{"formula": "monoclinic Ca4GdO(BO3)3", "sg": "#8", "xc": "r²SCAN", "bulk over shear modulus": 2.45, "longitudinal sound speed [km/s]": 6.65, "transverse sound speed [km/s]": 3.42, "mean sound speed [km/s]": 3.83, "Debye temperature [K]": 491, "minimum lattice thermal conductivity [W/(m K)]": 1.4}
{"formula": "tetragonal Pd2PtAg", "sg": "#123", "xc": "HSE06", "density of states within about 0.2 eV of the Fermi level [states/eV per atom]": 0.903, "mean Fermi velocity [10⁵ m/s]": 3.944, "elastic constant C11 [GPa]": 279.8, "elastic constant C12 [GPa]": 93.64, "elastic constant C13 [GPa]": 135.3, "elastic constant C33 [GPa]": 203.4}
{"formula": "orthorhombic Na3HF2", "sg": "#71", "case": "-0.8% [001] uniaxial strain", "xc": "r²SCAN", "lowest optical phonon at the zone centre (negative if imaginary) [cm⁻¹]": 161.2, "mean electronic relative permittivity": 2.090, "long-wavelength refractive index (mean over directions)": 1.446}
{"formula": "Cr2Se3", "sg": "P-31c", "case": "at 600 K", "xc": "r²SCAN", "remark": "metallic, and in good metals electrons carry most of the heat; the lattice part leaves out scattering by electrons, so may be too high", "lattice thermal conductivity [W/(m K)]": 3.3, "isotopically pure lattice thermal conductivity [W/(m K)]": 3.3, "lattice thermal conductivity in 100 nm grains [W/(m K)]": 2.5, "lattice thermal diffusivity [mm²/s]": 1.7, "isochoric heat capacity [MJ/(m³ K)]": 1.99, "heat capacity weighted anharmonic linewidth percent of frequency": 2.1}
{"formula": "Ca2FePdO6", "sg": "C2/m", "xc": "r2SCAN+U", "bulk over shear modulus": 3.29, "longitudinal sound speed [km/s]": 6.65, "transverse sound speed [km/s]": 3.10, "mean sound speed [km/s]": 3.49, "Debye temperature [K]": 463, "minimum lattice thermal conductivity [W/(m K)]": 1.4}
{"formula": "LaIrNi", "sg": "P-6m2", "xc": "PET-OMat-S (machine-learned potential)", "elastic constant C44 [GPa]": 23.42, "Poisson's ratio (Hill average)": 0.356, "longitudinal speed of sound in a polycrystal [km/s]": 3.873, "transverse speed of sound in a polycrystal [km/s]": 1.829, "elastic Debye temperature [K]": 223.4}
{"formula": "SrTaBiO6", "sg": "P312", "xc": "HSE06+BSE", "binding energy of the lowest direct exciton [eV]": 0.635, "energy of the lowest bright exciton [eV]": 2.755, "refractive index at 589 nm with excitons": 2.323}
{"formula": "monoclinic CsBaSiO3(OH)", "sg": "#4", "xc": "r²SCAN", "mean electron mass [m_e]": 0.51}
{"formula": "Sc11Ge10", "sg": "I4/mmm", "case": "(211) surface", "xc": "r²SCAN", "work function [eV]": 3.60}
{"formula": "rhombohedral BaRhIrCu", "sg": "#160", "xc": "r²SCAN", "permittivity at 633 nm (ε1)": 5.8, "permittivity at 633 nm (ε2)": 16}
{"formula": "monoclinic PtAlCrSe4", "sg": "#11", "xc": "r2SCAN+rVV10", "largest atomic moment [μB]": 2.90, "magnetisation [T]": 0.00, "lead of parallel spins over the best other order [meV per magnetic atom]": -5}
{"formula": "tetragonal NaPdPS4", "sg": "#140", "case": "holes", "xc": "r2SCAN + spin-orbit coupling", "remark": "The undoped crystal's own electrons and holes change the coefficient by 10 μV/K or more up to 10¹⁸ per cm³ at 900 K, and the second set's often at heavier doping and lower temperature too. Those values hang on the gap, and on giving electrons and holes the same relaxation time. r2SCAN usually makes a gap too narrow. HSE06 gives these bands a gap of 2.25 eV", "Seebeck coefficient at 300 K (doping 1e+18 per cm³) [μV/K]": 552, "Seebeck coefficient at 300 K (doping 1e+19 per cm³) [μV/K]": 355, "Seebeck coefficient at 300 K (doping 1e+20 per cm³) [μV/K]": 174, "Seebeck coefficient at 300 K (doping 1e+21 per cm³) [μV/K]": 59}
{"formula": "monoclinic Pb5TeO8", "sg": "#14", "xc": "r²SCAN", "electrons per atom (filled shells, Pb 6s)": 1.8, "band centre from the valence band top (filled shells, Pb 6s) [eV]": -5.74, "electrons per atom (filled shells, Pb 6p)": 1.1, "band centre from the valence band top (filled shells, Pb 6p) [eV]": -2.74, "electrons per atom (filled shells, Te 5s)": 0.7, "band centre from the valence band top (filled shells, Te 5s) [eV]": -9.67}
{"formula": "orthorhombic RbSrAlF6", "sg": "#74", "xc": "r²SCAN", "energy above hull [meV/atom]": 24, "cohesive energy [eV/atom]": 5.09, "density [g/cm³]": 3.67}
{"formula": "rhombohedral Sr3In2(SeO3)6", "sg": "#167", "xc": "r2SCAN + spin-orbit coupling", "valence spin splitting [meV]": 0.00, "valence spin splitting coefficient α [eV Å]": 0.00, "conduction spin splitting [meV]": 0.00, "conduction spin splitting coefficient α [eV Å]": 0.00}
{"formula": "orthorhombic PaO2Br", "sg": "#63", "xc": "r2SCAN+rVV10", "electrons per atom (filled shells, Br 4p)": 5.2, "band centre from the valence band top (filled shells, Br 4p) [eV]": -1.06}
{"formula": "monoclinic Li2BeH4", "sg": "#14", "xc": "r2SCAN shifted to the HSE06 gap", "refractive index at 589 nm (at 21° from a)": 1.76, "refractive index at 589 nm (along b)": 1.77, "refractive index at 589 nm (at 24° from c)": 1.78}
{"formula": "hexagonal Ga2(HPO3)3", "sg": "#176", "case": "for T = 600 K", "xc": "r²SCAN", "median free path (heat carriers) [nm]": 10, "median speed (heat carriers) [km/s]": 2.7, "median lifetime (heat carriers) [ps]": 3.2}
{"formula": "triclinic Rb2Na4P6O18·6H2O", "sg": "#2", "xc": "r²SCAN", "field gradient Vzz (Rb) [×10²¹ V/m²]": 4.16, "field gradient's asymmetry (Rb)": 0.12, "quadrupole coupling size (Rb) [MHz]": 13.4, "highest NQR line (Rb) [MHz]": 6.73}
{"formula": "cubic Ti4CN3", "sg": "#221", "case": "for T = 300 K", "xc": "r²SCAN", "median free path (heat carriers) [nm]": 190, "median speed (heat carriers) [km/s]": 5.4, "median lifetime (heat carriers) [ps]": 22}
{"formula": "triclinic VSbO2F6", "sg": "#2", "case": "conduction electrons", "xc": "HSE06 + spin-orbit coupling", "remark": "The electrons are so heavy that they may hop rather than move in bands, which the calculation assumes", "highest power factor over relaxation time (300 K) [×10¹⁰ W/(m K² s)]": 4.6, "highest power factor over relaxation time (600 K) [×10¹⁰ W/(m K² s)]": 3.2, "highest power factor over relaxation time (900 K) [×10¹⁰ W/(m K² s)]": 3.1}
{"formula": "glassy Se0.42Ge0.3Si0.28", "xc": "r2SCAN+rVV10", "remark": "a learned potential made the glass", "electronic dielectric constant": 10.2, "static dielectric constant": 14.0}
{"formula": "Cu3Au3Al2", "sg": "Immm", "xc": "r²SCAN", "wavelength (dip in reflectance) [nm]": 440, "reflectance (dip in reflectance) [%]": 46}
{"formula": "tetragonal MgMn2O4", "case": "neutral V_Mg defect, Mg-rich", "xc": "r2SCAN+U", "defect formation energy [eV]": 6.41}